Computed values

Crystal & Space group & Functional & Result \\
\hline
Mn$_{2}$Co & Fmmm & MACE-MPA-0 (machine-learned potential) & volume of the unit cell 130.0 Å³; number of atoms in the cell 12 \\
In6GaSn2 & C2/m & DFT-PBEsol & volume of the conventional unit cell (Z = 2) 449.2 Å³ \\
Cu2SiS3 & Imm2 & DFT-r2SCAN & volume of the conventional unit cell 209.2 Å³; number of formula units Z 2 \\
AgTl2AsTe2 & I-4m2 & DFT-PBEsol & unit-cell volume 394.1 Å³; number of formula units Z 2; volume per atom 32.84 Å³ \\
CrB-type ScGa & - & DFT-PBE & volume of the conventional unit cell 161.5 Å³; number of formula units Z 4 \\
zircon LuVO$_{4}$ & - & DFT-PBEsol & cell volume 304.7 Å³; number of atoms in the cell 24 \\
Ti$_{2}$ZrC$_{3}$ & I4/mmm & DFT (LDA) & volume of the conventional unit cell (12 atoms) 128.6 Å³; volume per atom 10.72 Å³ \\
In$_{3}$GaAlP$_{5}$ & Imm2 & DFT-PBEsol & conventional cell volume 464.3 Å³; number of formula units Z 2 \\
GeSi4H2Cl & C2/m & r²SCAN+rVV10 & unit cell volume (Z = 4) 620.2 Å³ \\
SnGe$_{2}$Se$_{3}$ & P3m1 & DFT-PBEsol & conventional cell volume (Z = 1) 139.1 Å³ \\
BaMo$_{2}$O$_{4}$ & Cmcm & r²SCAN+D3(BJ) & unit cell volume 346.5 Å³; number of atoms in the cell 28; volume per atom 12.37 Å³ \\
Zr$_{4}$PdNi & I422 & mBEEF & unit cell volume (12 atoms) 227.6 Å³; volume per atom 18.96 Å³ \\
Cs$_{2}$SnI$_{6}$ double perovskite & - & r²SCAN+rVV10 & conventional cell volume 1566 Å³; number of formula units Z 4; volume per atom 43.51 Å³ \\
Ge$_{5}$Te$_{6}$ & R$\bar{3}$m & vdW-DF-cx & cell volume V (hexagonal axes) 877.1 Å³; number of formula units Z 3 \\
Cs$_{4}$Hg$_{3}$ZnIn$_{2}$Al$_{2}$Te$_{12}$ & C2 & DFT-r2SCAN & unit cell volume 3809 Å³; number of formula units Z 4 \\
Co3Ir4 & I4/mmm & DFT-PBEsol & cell volume V (14 atoms) 175.9 Å³ \\